amorphous Zn–Ga–In–O (33.1 at.% Zn, 7 at.% Ga, 6.5 at.% In and 53.4 at.% O)
functional: r²SCAN+rVV10
remark: a learned potential made the glass
density: 5.70 g/cm³

CaIn9Ir2 (P6/mmm)
functional: r2SCAN
density: 8.363 g/cm³
mean distance to the nearest neighbour: 2.843 Å
lattice constant a: 8.939 Å
lattice constant c: 4.183 Å
mean distance from the Ca site to its 20 nearest neighbours: 4.025 Å

CoPd2Te4 (C2/m)
functional: r2SCAN
density: 8.27 g/cm³

rock-salt YAs (Fm-3m), no spin
functional: r²SCAN+rVV10
density: 5.56 g/cm³
cohesive energy: 5.53 eV/atom
states at Fermi level: 0.08 per eV per atom
experiment: YAs (Fm-3m): density 5.59 g/cm³ (298 K), cohesive energy 1043 kJ/mol (heats of formation)

Cs2Ba2Te3 (R-3m)
functional: r²SCAN+rVV10
density: 4.65 g/cm³
energy above competing phases: 99 meV/atom
cohesive energy: 3.58 eV/atom

amorphous WMoTa (atomic ratio W:Mo:Ta = 59:33:8)
functional: r2SCAN
remark: a learned potential made the glass
density: 15.526 g/cm³
mean coordination: 12.82
mean bond length: 2.900 Å
formation energy: 0.370 eV/atom

BaGa4 (I4/mmm)
functional: r2SCAN
density: 6.18 g/cm³
energy above competing phases: -121 meV/atom
cohesive energy: 3.19 eV/atom
states at Fermi level: 0.25 per eV per atom

amorphous In–Zn–O (32.3 at.% In, 9.6 at.% Zn and 58.1 at.% O)
functional: r²SCAN+rVV10
remark: a learned potential made the glass
density: 6.667 g/cm³
Young's modulus: 107.893 GPa
mean coordination of the cations: 5.261
mean bond length: 2.131 Å
formation energy: -1.734 eV/atom

AgGa2O2(PO4) (C2/c)
functional: r2SCAN
density: 4.90 g/cm³

BaF48V15 (P-1)
functional: r²SCAN+U
density: 3.64 g/cm³
energy above competing phases: 36 meV/atom

amorphous Si–B–O–N (22.4 at.% Si, 19 at.% B, 29.3 at.% O and 29.3 at.% N)
functional: r²SCAN+rVV10
remark: a learned potential made the glass
density: 2.391 g/cm³
Young's modulus: 115 GPa
mean coordination of the cations: 3.51
mean bond length: 1.586 Å
formation energy: -1.79 eV/atom

Ca11KSb6 (I4/mmm)
functional: r²SCAN+rVV10
density: 3.48 g/cm³
energy above competing phases: 47 meV/atom
cohesive energy: 3.35 eV/atom

amorphous Pb–O–Bi–Al–Si (18.3 at.% Pb, 57.5 at.% O, 12.2 at.% Bi, 6.1 at.% Al and 5.9 at.% Si)
functional: r²SCAN+rVV10
remark: a learned potential made the glass
density: 7.22 g/cm³

AlCoSc4 (F-43m)
functional: r2SCAN
density: 3.69 g/cm³
energy above competing phases: 15 meV/atom
cohesive energy: 4.34 eV/atom
states at Fermi level: 0.67 per eV per atom

PtSn3Ta2 (P-3m1)
functional: r2SCAN
density: 10.30 g/cm³
energy above competing phases: 89 meV/atom
cohesive energy: 5.43 eV/atom
states at Fermi level: 0.35 per eV per atom

CaFe2P2 (I4/mmm), no spin
functional: r²SCAN+rVV10
density: 5.01 g/cm³
states at Fermi level: 0.343 per eV per atom